Within r²SCAN+D3(BJ), Li2TlGaTe4 (space group #82) is found to have a lowest optical phonon frequency at Γ (imaginary shown as negative) of 39.51 cm-1, a mean electronic dielectric constant ε∞ of 7.786 and a long-wavelength index of refraction (isotropic average) of 2.790.